Calculated properties

At the r2SCAN+rVV10 level, a film of orthorhombic NbB(010) on CrB-type NiB(010) shows a work of interfacial separation of 4.42 J m⁻², a minimum distance across the interface d_min of 2.07 angstrom and a Φ(NbB) − Φ(NiB) of -1.24 eV.
At the r2SCAN+rVV10 level, P4/nmm PrOI(001) on F-43m ZnSe(110) shows a work of interfacial separation of 0.16 J m⁻², a minimum distance across the interface d_min of 3.74 angstrom and an interface dipole of -0.10 eV.
At the r2SCAN+rVV10 level, a film of orthorhombic BiInO3(010) on monoclinic BaBiO3(111), fit 2 shows a work of interfacial separation of 1.46 J m⁻², a minimum distance across the interface d_min of 2.16 angstrom and an interface dipole of 0.880 eV.
At the r2SCAN+rVV10 level, a film of rhombohedral AlF3(01-12) on orthorhombic Si2N2O(110) shows a work of interfacial separation of 1.44 J m⁻², a minimum distance across the interface d_min of 1.74 angstrom and an interface dipole of 1.75 eV.
At the r2SCAN+rVV10 level, a film of hexagonal WC(10-10) on anti-ThCr2Si2-type Gd2BiO2(001), fit 2 shows a work of interfacial separation of 3.45 J m⁻², a minimum distance across the interface d_min of 2.44 angstrom and a Φ(WC) − Φ(Gd2BiO2) of 1.40 eV.
According to r2SCAN+rVV10, I-42d CuBSe2(101) on F-43m GaN(110) has a work of interfacial separation of 0.978 J m⁻², a minimum distance across the interface d_min of 1.93 angstrom and an interface dipole of 0.211 eV.
At the r2SCAN+rVV10 level, a film of tetragonal Pb2ZrTiO6(110) [perovskite (100)] on cubic SiGe(110) shows a work of interfacial separation of 1.21 J m⁻², a minimum distance across the interface d_min of 1.64 angstrom and an interface dipole of -1.94 eV.
According to r2SCAN+rVV10, a film of orthorhombic GeS(100) on rhombohedral Ga2O3(0001) has a work of interfacial separation of 0.71 J m⁻², a minimum distance across the interface d_min of 1.95 angstrom and an interface dipole of -0.21 eV.
At the r2SCAN+rVV10 level, a film of tetragonal AlGaAs2(112) [zincblende (110)] on tetragonal AlInAs2(112) [zincblende (110)], fit 2 shows a work of separation (WoS) of 1.72 J m⁻², a closest atomic contact across the interface of 2.45 angstrom and an interface dipole of 0.11 eV.
At the r2SCAN+rVV10 level, P-3m1 MgBr2(0001) on F-43m BP(110) shows a work of interfacial separation of 0.221 J m⁻², a minimum distance across the interface d_min of 3.70 angstrom and an interface dipole of -0.146 eV.
According to r2SCAN+rVV10, a film of antifluorite Mg2Si(110) on cubic Si(110), fit 3 has a work of interfacial separation of 2.01 J m⁻², a minimum distance across the interface d_min of 2.40 angstrom and an interface dipole of -1.16 eV.
According to r2SCAN+rVV10, a film of monoclinic Gd3BiO3(100) on half-Heusler ThNiSn(110) has a work of interfacial separation of 1.38 J m⁻², a minimum distance across the interface d_min of 2.23 angstrom and an interface dipole of -0.50 eV.
At the r2SCAN+rVV10 level, a film of monoclinic BiVO4(110) on monoclinic Nb2O5(001) shows a work of interfacial separation of 0.901 J m⁻², a minimum distance across the interface d_min of 2.02 angstrom and an interface dipole of -1.20 eV.
According to r2SCAN+rVV10, Fd-3m PrMg2(111) on Fd-3m YPt2(111) has a work of interfacial separation of 3.10 J m⁻², a minimum distance across the interface d_min of 2.63 angstrom and a Φ(PrMg2) − Φ(YPt2) of -1.10 eV.
At the r2SCAN+rVV10 level, a film of cubic BaZrO3(110) on orthorhombic MgB7(010) shows a work of interfacial separation of 2.23 J m⁻², a minimum distance across the interface d_min of 1.46 angstrom and an interface dipole of -0.903 eV.
According to r2SCAN+rVV10, a film of cubic KBr(100) on pyroxene-type BiGaO3(100) has a work of interfacial separation of 0.420 J m⁻², a minimum distance across the interface d_min of 2.58 angstrom and an interface dipole of -0.0283 eV.
According to r2SCAN+rVV10, a film of bcc Mo(111) on trigonal Se(10-10) (remark: this method failed a lab check: work of separation) has a work of interfacial separation of 3.21 J m⁻².
According to r2SCAN+rVV10, a film of rhombohedral NaInSe2(11-20) on fluorite ThO2(111), fit 3 has a work of interfacial separation of 0.452 J m⁻², a minimum distance across the interface d_min of 2.25 angstrom and an interface dipole of 0.776 eV.
At the r2SCAN+rVV10 level, Fm-3m LaSb(100) on Fm-3m Yb(111) shows a work of interfacial separation of 1.40 J m⁻² and a minimum distance across the interface d_min of 3.19 angstrom.
According to r2SCAN+rVV10, a film of tetragonal Ta3B2(100) on tetragonal Sr2TiO4(110) (remark: this method failed a lab check: work of separation) has a work of interfacial separation of 2.01 J m⁻².
At the r2SCAN+rVV10 level, a film of monoclinic Ni3Sn4(001) on tetragonal HfO2(100) (remark: this method failed a lab check: work of separation) shows a work of interfacial separation of 0.93 J m⁻².
At the r2SCAN+rVV10 level, a film of cubic GaN(110) on monoclinic Ta2O5(110) shows a work of interfacial separation of 1.37 J m⁻², a minimum distance across the interface d_min of 1.92 angstrom and an interface dipole of 0.369 eV.
According to r2SCAN+rVV10, a film of fcc Ag(111) on hexagonal La(0001) has a work of interfacial separation of 2.25 J m⁻², a minimum distance across the interface d_min of 2.99 angstrom and a Φ(Ag) − Φ(La) of 1.11 eV.
At the r2SCAN+rVV10 level, a film of cubic VH2(111) on cubic TaN(100) shows a work of interfacial separation of 2.11 J m⁻², a minimum distance across the interface d_min of 1.87 angstrom and a Φ(VH2) − Φ(TaN) of 1.34 eV.